DFT results

Task: estimate the DFT (PBE) result for K2NiF4-type Sr$_{2}$TiO$_{4}$ (remark: the highest polar mode's).
Answer: long-wavelength transverse optical (TO) phonon frequency 517 cm^-1